## Bi2SbSe3 (P-3m1)
HSE06 results
calculated band-gap energy (incl. SOC): 0.00 eV

## W-Al compound W3Al (Cmmm)
r2SCAN results
calculated band-gap energy (incl. SOC): 0.00 eV

## Sc2Te1.5S1.5 (Fddd), random alloy
HSE06 results
calculated band-gap energy (incl. SOC): 0.69 eV
calculated minimum direct band gap: 0.92 eV
calculated band-gap bowing: 1.45 eV
SOC-corrected bandgap bowing parameter: 1.59 eV

## La4S2SeSn (P2/m)
HSE06 results
calculated band-gap energy (incl. SOC): 0.00 eV